Computed values

| crystal | symmetry | system | functional | remark | result |
|---|---|---|---|---|---|
| Cu2ZrSe3 | C2/m | - | r2SCAN | - | mean longitudinal optical phonon energy 24 meV |
| RbCaAs | P6_3/mmc | - | r2SCAN+rVV10 | - | formation energy -0.87 eV per atom |
| B1 caesium hydride | - | - | r2SCAN+rVV10 | - | elastic tensor component C11 28.7 GPa; elastic tensor component C12 1.5 GPa; elastic tensor component C44 4.1 GPa |
| Sr7Y6SF30 | R-3 | - | r2SCAN | - | elastic tensor component C15 -3.9 GPa |
| YAuAl3 | I4mm | - | r2SCAN | - | partial DOS of Y 4d states at E_F per eV and Y atom 0.45; partial DOS of Au 5d states at E_F per eV and Au atom 0.047; partial DOS of Al 3p states at E_F per eV and Al atom 0.18 |
| MoAlGe | P3_212 | - | r2SCAN | - | 4d orbital population per Mo atom (occupied states) 5.6; barycentre of the filled part of the Mo 4d band referenced to the Fermi energy -2.31 eV; 3p orbital population per Al atom (occupied states) 2.0; barycentre of the filled part of the Al 3p band referenced to the Fermi energy -4.21 eV; 4s orbital population per Ge atom (occupied states) 1.2; barycentre of the filled part of the Ge 4s band referenced to the Fermi energy -9.00 eV |
| Sb in place of Ge at the interface of TiGe2(010) on Ge(001) | - | 1.24×10¹⁴ per cm² | HSE06 | an idealized interface; the same calculation in r2SCAN failed its lab check | ΔΦ_Bn (doped − undoped) -0.07 eV |
| LaScGe2O7 | C2 | hole carriers | r2SCAN+SOC | - | Seebeck coefficient α for a doping density of 1e+18/cm³ at 300 K 685 uV/K; Seebeck coefficient α for a doping density of 1e+19/cm³ at 300 K 487 uV/K; Seebeck coefficient α for a doping density of 1e+20/cm³ at 300 K 293 uV/K; Seebeck coefficient α for a doping density of 1e+21/cm³ at 300 K 125 uV/K |
| C21H12F3NO3 | P-1 | - | r2SCAN+rVV10 | - | mean atomic volume 9.8 A^3/atom |
| MgZn5S6 | C222 | - | HSE06 | doubtful: it includes the strain energy of another functional's geometry | formation energy -1.03 eV per atom |
| Nb5Ir4Pd | P4/mmm | - | SevenNet-0 (machine-learned potential) | - | minimum optical phonon frequency ω_min at the Γ point (imaginary modes negative) 34.53 cm-1 |
| BaTiN2 | P4/nmm | - | r2SCAN | - | single-axis rms displacement u_rms (Ba, 0 K) 0.037 Å; single-axis rms displacement u_rms (Ti, 0 K) 0.038 Å; single-axis rms displacement u_rms (N, 0 K) 0.059 Å |